First-principles data

Formula, Space group, Theory, ⟨ε2^inter⟩ (800–2500 nm)
Sc6RhSb2, No. 189, r2SCAN, 32
CaPd3Ge, No. 99, r2SCAN, 35